DFT results

## HfZrCu2Si4 (P4mm)
GGA-PBE results
cell volume V: 123.7 Å³
number of formula units Z: 1

## Na4OI2 (I4/mmm)
HSE results
unit cell volume: 347.7 Å³
number of formula units Z: 2
volume per atom: 24.83 Å³

## Na2RuTaO6 (R-3)
r²SCAN results
volume of the conventional unit cell (hexagonal axes): 751.8 Å³
number of formula units Z: 6

## CoPtZr2 (Pmc21)
SG4 results
volume of the conventional unit cell (Z = 2): 138.4 Å³

## BiRbTl2 (Fm-3m)
GGA-PBEsol results
conventional cell volume (16 atoms): 532.1 Å³

## strontium hafnate (SrHfO3) (R-3)
GGA-PBEsol results
unit-cell volume (hexagonal axes): 436.9 Å³
number of formula units Z: 6

## 1T-palladium diselenide (P-3m1)
LAK results
remark: doubtful: it relaxed to a cell whose proportions differ from the given one's by over 8%
unit cell volume (3 atoms): 69.78 Å³
volume per atom: 23.26 Å³

## CuI2O2Tl4 (Ibam)
r²SCAN results
unit cell volume: 1083 Å³
number of atoms in the cell: 36
volume per atom: 30.07 Å³

## Cd2MgO6Zn3 (P31m)
GGA-PBEsol results
volume of the unit cell (Z = 1): 157.3 Å³

## C2InSnV4 (P-6m2)
HSE results
unit cell volume (Z = 1): 104.2 Å³

## N4Nb3O4Ta (Cm)
MACE-MPA-0 (machine-learned potential) results
conventional cell volume: 337.4 Å³
number of formula units Z: 2
volume per atom: 14.06 Å³

## In11S16 (P-4m2)
r²SCAN results
unit cell volume: 648.8 Å³
number of atoms in the cell: 27

## Ca2S5SeSn4 (Cmmm)
GGA-PBEsol results
cell volume V: 572.9 Å³
number of formula units Z: 2
volume per atom: 23.87 Å³

## Ca2YS3 (P-3m1)
r²SCAN results
cell volume: 133.4 Å³
number of atoms in the cell: 6
volume per atom: 22.23 Å³

## GaSi2P (I-42d)
r2SCAN+D3(BJ) results
unit-cell volume (16 atoms): 319.8 Å³
volume per atom: 19.99 Å³

## C4TaV2W (P3m1)
r2SCAN+SOC results
volume of the conventional unit cell: 80.92 Å³
number of formula units Z: 1
volume per atom: 10.11 Å³

## GaInPSb (P2221)
SevenNet-0 (machine-learned potential) results
volume of the unit cell: 224.7 Å³
number of formula units Z: 2
volume per atom: 28.09 Å³

## CrEu6S14Si2 (P3)
r²SCAN results
conventional cell volume (23 atoms): 511.3 Å³

## Sc2CH2 (P-3m1)
rMS-RPBEl results
volume of the conventional unit cell: 55.35 Å³
number of formula units Z: 1

## Na2NbO6Ta (P4/mmm)
GGA-PBEsol results
unit cell volume: 122.9 Å³
number of atoms in the cell: 10

## V2CuAl (P4/mmm)
HSE results
cell volume V: 52.17 Å³
number of atoms in the cell: 4
volume per atom: 13.04 Å³

## Al6TaV (Cmmm)
PET-OMAD-S (machine-learned potential) results
volume of the unit cell: 240.9 Å³
number of atoms in the cell: 16

## AlHfN6Zr4 (Pm)
GGA-PBEsol results
volume of the unit cell (Z = 1): 134.9 Å³

## H6LiMg2Tc (R-3)
r²SCAN results
cell volume V (hexagonal axes): 243.9 Å³
number of atoms in the cell: 30

## rhombohedral bismuth (R-3m)
LDA results
conventional cell volume (hexagonal axes): 202.6 Å³
number of atoms in the cell: 6
volume per atom: 33.77 Å³

## CoLa2Si (R3m)
r2SCAN+rVV10 results
volume of the unit cell (hexagonal axes, Z = 3): 323.5 Å³
volume per atom: 26.96 Å³

## AlAsGa2Sb2 (C2221)
rev-vdW-DF2 results
conventional cell volume (24 atoms): 668.7 Å³
volume per atom: 27.86 Å³

## CaIn9Ir2 (P6/mmm)
MACE-MPA-0 (machine-learned potential) results
unit cell volume (Z = 1): 294.5 Å³

## Ruddlesden-Popper barium orthoplumbate
SevenNet-l3i5+D3(BJ) (machine-learned potential) results
unit cell volume (Z = 2): 253.3 Å³

## Ag3Te4V (P-43m)
r2SCAN+rVV10 results
unit cell volume: 252.0 Å³
number of formula units Z: 1

## RhTa (R-3m)
HSE results
volume of the conventional unit cell (hexagonal axes): 95.42 Å³
number of formula units Z: 3
volume per atom: 15.90 Å³

## Sc4PAsSb2 (P2/m)
PET-OMAD-S (machine-learned potential) results
conventional cell volume: 171.9 Å³
number of formula units Z: 1